Y8Sn5Ge (space group I-4) was studied in r2SCAN, where its density of states at the Fermi energy equals 0.098 per eV per atom. Within r2SCAN, V3WCr4 (space group P4/mmm) is found to have a density of states at the Fermi energy of 0.75 per eV per atom. Within r2SCAN, Ir5Sn7 (space group I4mm) is found to have a density of states at the Fermi energy of 0.35 per eV per atom. Cu2Li2PuSe4 (space group C2/m) was studied in r2SCAN, where its density of states at the Fermi energy equals 0.31 per eV per atom. Cs2PaSe4Y (space group P2/m) was studied in r2SCAN+rVV10, where its density of states at the Fermi energy equals 0.50 per eV per atom. Al3Pd (space group P2_1/m) was studied in r2SCAN, where its density of states at the Fermi energy equals 0.28 per eV per atom. As4Ba3Cu2Zn2 (space group P-3m1) was studied in r2SCAN+rVV10, where its density of states at the Fermi energy equals 0.027 per eV per atom. CeMnSi2Tc (space group I-4m2) was studied in r2SCAN, where its density of states at the Fermi energy equals 0.59 per eV per atom. La3Pd4Al4 (space group I-43m) was studied in r2SCAN, where its density of states at the Fermi energy equals 1.08 per eV per atom. As2La4N2Se (space group C2/m) was studied in r2SCAN+rVV10, where its density of states at the Fermi energy equals 0.042 per eV per atom. AgHfS5Sr2 (space group Cmc2_1) was studied in r2SCAN, where its density of states at the Fermi energy equals 0.31 per eV per atom. K3Pu3SbSe8 (space group R-3m) was studied in r2SCAN+rVV10, where its density of states at the Fermi energy equals 0.68 per eV per atom. Cr3Ru (space group P4/mmm) was studied in r2SCAN, where its density of states at the Fermi energy equals 0.89 per eV per atom. Within r2SCAN, GaPt2Sc6 (space group Immm) is found to have a density of states at the Fermi energy of 0.78 per eV per atom. Ag2AsAuTe4 (space group P2/m) was studied in r2SCAN+rVV10, where its density of states at the Fermi energy equals 0.24 per eV per atom. Within r2SCAN, BaGa4Pd2Rh (space group R-3m) is found to have a density of states at the Fermi energy of 0.44 per eV per atom.